crystal; symmetry; method; remark; result
Zn2TeSe; Cm; HSE06; -; "electronic permittivity 6.76; refractive index 2.60; birefringence 0.006; reflectance below the gap 0.197; electronic polarisability 15.8 Å³ per formula unit"
RbTl(SO4)2; R32; r2SCAN; has imaginary modes; "electronic permittivity 2.89; refractive index 1.70; birefringence 0.023; reflectance below the gap 0.067; electronic polarisability 16.6 Å³ per formula unit; highest polar longitudinal frequency 1261 cm-1"